Calculated properties

Crystal	Space group	Method	Largest lasting magnetic moment of any d shell in the paramagnetic regime [μ_B]	max. d-shell μ_inst [μ_B]
Pd3Fe	No. 123	PBEsol+DMFT	2.970	3.081
V2HfO4	No. 141	PBEsol+DMFT	2.823	2.927